Simulation summary

* AgZn2AlTe4 (space group No. 121), (102)-oriented surface: r2SCAN+rVV10 surface energy γ 0.45 J/m^2
* Ag4Zn (space group No. 71): HSE06 hybrid DFT lowest q = 0 optical phonon frequency ν_opt (minus sign if imaginary) 45.17 1/cm
* BaCaGeS4 (space group No. 11), hole-type charge carriers: r2SCAN+SOC thermoelectric power (TEP) at 900 K with doping of 1e+18 per cubic centimetre 703 μV K⁻¹, thermoelectric power (TEP) at 900 K with doping of 1e+19 per cubic centimetre 504 μV K⁻¹, thermoelectric power (TEP) at 900 K with doping of 1e+20 per cubic centimetre 307 μV K⁻¹, thermoelectric power (TEP) at 900 K with doping of 1e+21 per cubic centimetre 121 μV K⁻¹
* K2NaInF6 (space group Fm-3m): r2SCAN meta-GGA K0 46 GPa
* La2AgSn (space group No. 225): r2SCAN meta-GGA density of states at the Fermi level 0.44 per eV per atom
* K3Y2US6 (space group No. 12): r2SCAN+rVV10 computed band gap 0.14 eV
* SrZn2BeO4 (space group No. 121): r2SCAN meta-GGA lattice thermal conductivity along the a axis at 300 K from the Boltzmann transport equation with r2SCAN 8.30 W/m·K, lattice thermal conductivity along the b axis at 300 K (BTE, r2SCAN) 8.30 W/m·K, lattice thermal conductivity κL in the c direction at 300 K from the phonon BTE with the r2SCAN functional 5.21 W/m·K, Λ50 at 300 K (phonon BTE, r2SCAN) 34.0 nm, mean κ_lat at 300 K with no phonon–isotope scattering (r2SCAN phonon BTE) 7.40 W/m·K, relative weight of four-phonon processes in the scattering of heat-conducting phonons at 300 K (r2SCAN Boltzmann transport) 7.1 %
* CaTeF6 (space group C2/m): r2SCAN meta-GGA computed smallest direct gap including spin–orbit coupling (SOC) 4.53 eV